LiTc3Pd2 (P-6m2, no. 187) by linear response in r²SCAN => electron-phonon mass enhancement parameter λ at the r2SCAN level 1.16